Simulation summary

Q: What does r²SCAN+rVV10 give for Y2Co2I (P63/mmc, #194)?
A: The unit cell volume is 232.9 Å³ and the number of atoms in the cell is 10.

Q: What does N12 give for K4PdPtS4 (Cm, #8)?
A: The unit cell volume (Z = 2) is 489.5 Å³.

Task: estimate the r²SCAN+D4 result for half-Heusler GdPdBi.
Answer: unit cell volume (12 atoms) 301.7 Å³ and volume per atom 25.14 Å³

Q: What does GGA-PBE give for K2Mn3S4 (C222, #21)?
A: The unit cell volume is 409.0 Å³, the number of formula units Z is 2 and the volume per atom is 22.72 Å³.